{"formula": "Ge2 Hf6 N1", "sg": "P-31m", "xc": "r2SCAN meta-GGA", "D(E) averaged from about 0.4 eV below to about 0.4 eV above E_F [states/eV per atom]": 0.650}
{"formula": "Mg2 O7 Ta2", "sg": "C2/m", "case": "-1.5% uniaxial strain along [100]", "xc": "GAM", "energy at which optical absorption first reaches 10 per micrometre [eV]": 4.647, "optical reflectance for 589 nm light [%]": 11.08, "refractive index n (λ = 589 nm)": 1.998, "extinction coefficient k at 589 nm": 0.000, "refractive index n (λ = 193 nm)": 2.319, "extinction coefficient k at 193 nm": 0.744}
{"formula": "Cr3 N2", "sg": "I4/mmm", "case": "double counting: fixed, bands: r2scan, kelvin: 600", "xc": "r²SCAN+DMFT at 600 K with a fixed double counting, paramagnetic", "DMFT gap in the paramagnetic phase [eV]": 0.0, "largest long-lived local moment of the paramagnet along a single axis from dynamical mean-field theory [μB]": 1.45, "largest DMFT instantaneous on-site magnetic moment (z component) [μB]": 2.29}
{"formula": "SrMgF4", "sg": "Cmc21", "case": "Li on Sr's site", "xc": "r²SCAN with HSE06 band edges", "remark": "further charges may be stable", "emission linewidth at 300 K for electron capture by the 0 charge state [eV]": 1.08}